Computed values

When KSrP (F-43m, #216) is calculated with DFT-LDA, the lowest optical phonon at the zone centre (negative if imaginary) is 136.2 cm⁻¹.
We ran HSE on Co2C (Pnnm, #58) (-1.2% axial strain in the [100] direction) and found that its lowest optical phonon at the zone centre (negative if imaginary) is 143.8 cm⁻¹.
When LaY2NC2 (P-3m1, #164) (+2% biaxial (0001) strain at constant perpendicular cell length) is calculated with PET-OMAD-S (machine-learned potential), the lowest optical phonon at the zone centre (negative if imaginary) is 78.66 cm⁻¹.
We ran r²SCAN on AgRu7 (P4/mmm, #123) (fixed AgCu7 cell) and found that its lowest optical phonon at the zone centre (negative if imaginary) is 105.5 cm⁻¹.